{"compound": "(001)-oriented Ni₈Sn₂Sb surface", "space_group": "Immm", "system": "16.4 Å film", "method": "r2SCAN", "surface energy [J/m²]": 1.97}
{"compound": "MgPd₂Ag₆", "space_group": "C2/m", "method": "r2SCAN", "reflectance (450 nm) [%]": 53, "reflectance (550 nm) [%]": 60, "reflectance (633 nm) [%]": 73, "reflectance (650 nm) [%]": 76}